| formula | symmetry | case | method | remark | result |
|---|---|---|---|---|---|
| BaPdAs2 | Cmcm, no. 63 | - | r²SCAN+SOC | The undoped crystal's own electrons and holes change the coefficient by 10 μV/K or more up to 10²¹ per cm³ at 300 K, up to 10²¹ at 600 K and up to 10²¹ at 900 K, and the second set's often at heavier doping and lower temperature too. Those values, of which some even have their sign reversed, hang on the overlap, and on giving electrons and holes the same relaxation time. r2SCAN can close a real gap | undoped electrical conductivity over relaxation time along the c axis at room temperature 430 ×10¹⁸ per Ω m s; undoped electrical conductivity over relaxation time along the c axis at 600 K 430 ×10¹⁸ per Ω m s; undoped electrical conductivity over relaxation time along the c axis at 900 K 430 ×10¹⁸ per Ω m s |
| YRhCu4 | F-43m, no. 216 | - | r²SCAN | - | DOS at E_F 0.57 per eV per atom |
| Ge2ClF4 | P1, no. 1 | - | r²SCAN | - | m*_DOS (electrons) 1.6 m_0; electron effective density of states (Nc) at room temperature 5.2e+19 cm⁻³; energy separation to the next conduction band 0.73 eV; effective mass of a hole (m*_h) 5.6 m_0; density of states effective mass of holes 7.8 m_0; 300 K effective density of valence-band states N_V 5.5e+20 cm⁻³ |
| zinc-blende SiC | - | (O_C–B_Si) defect complex | HSE06 | - | E_bind (Fermi level at the valence band maximum, energy released on pairing) 2.08 eV; E_bind (Fermi level in the middle of the gap, energy released on pairing) 2.48 eV; E_bind (Fermi level at the conduction band minimum, energy released on pairing) 2.12 eV; E_bind (neutral defects, energy released on pairing) 3.95 eV |
| In2Se2S | P61, no. 169 | temperature: 300 | r²SCAN | - | highest principal lattice thermal conductivity (LTC) at room temperature from an r2SCAN phonon BTE calculation 1.66 W m⁻¹ K⁻¹; average lattice thermal conductivity κ_L at room temperature without isotope scattering (Boltzmann transport equation, r2SCAN) 1.61 W m⁻¹ K⁻¹; four-phonon contribution to the total scattering rate of heat-carrying phonons at room temperature (BTE, r2SCAN) 8.6 %; thermal-conductivity-weighted median phonon mean free path at room temperature from r2SCAN BTE calculations 79.9 nm; BTE-calculated LTC along the a axis at room temperature using r2SCAN 1.56 W m⁻¹ K⁻¹; BTE-calculated b-direction phonon thermal conductivity κ_ph at room temperature in r2SCAN 1.56 W m⁻¹ K⁻¹ |
| Fe2ScF9 | P-3m1, no. 164 | - | r²SCAN+U | - | m*_DOS (electrons) 36 m_0; electron effective density of states (Nc) at room temperature 5.4e+21 cm⁻³; energy distance to the next-lowest conduction band with the same spin orientation 0.00 eV; effective mass of a hole (m*_h) 2.9 m_0; density of states effective mass of holes 9.3 m_0; 300 K effective density of valence-band states N_V 7.2e+20 cm⁻³ |
| SrTeCl6 | R-3, no. 148 | - | r²SCAN+rVV10 | - | d_NN(Te–Cl) 2.55 angstrom; d_NN(Sr–Cl) 2.91 angstrom |
| Cu3AsO4 | I-42m, no. 121 | - | GW (G₀W₀@HSE06) | - | quasiparticle renormalization factor Z at the VBM 0.68; Z factor at the conduction band edge 0.78 |
| Pu | Fddd | +3.6% biaxial strain in the (010) plane, other dimensions held | revTPSS | - | near-Fermi-level density of states (DOS, window half-width ≈ 0.2 eV) 2.319 states/eV per atom; average Fermi velocity 2.312 10⁵ m/s |
| Ta12WO33 | C2, no. 5 | - | r²SCAN shifted to the HSE06 gap | - | direct absorption onset at α = 1 μm⁻¹ 4.82 eV; calculated absorption threshold measured from the band-gap energy 1.07 eV; direct absorption onset at α = 10 μm⁻¹ 5.28 eV; direct absorption coefficient at 589 nm 0.00 per μm; photovoltaic efficiency limit of a 0.5 μm film from direct optical transitions 0.0 % |
| monoclinic ZnSiO3 pyroxene | - | Cr_Zn defect, 4e Wyckoff site, (x, y, z) = (0, 0.77, 0.25) | r²SCAN with HSE06 band edges | - | luminescence band width at room temperature for capture of a hole by the defect with charge 0 0.74 eV |
| Ba2SrNbO6 | C2/m | - | r²SCAN | - | V_zz at the Ba nucleus -5.00 ×10²¹ V/m²; quadrupole asymmetry parameter for barium 0.92; magnitude of C_Q(Ba) 28.5 MHz; max. NQR freq. (Ba) 16.2 MHz; V_zz at the Sr nucleus -3.86 ×10²¹ V/m²; quadrupole asymmetry parameter for strontium 0.04 |